Calculated properties

* amorphous Te<sub>40.7</sub>Ge<sub>36</sub>Se<sub>18.3</sub>Sb<sub>5</sub>: DFT-HSE06 (remark: a learned potential made the glass) calculated gap without tail states 1.434 eV
* amorphous Se<sub>61</sub>Ge<sub>31</sub>As<sub>8</sub>: DFT-HSE06 (remark: a learned potential made the glass) calculated gap without tail states 2.092 eV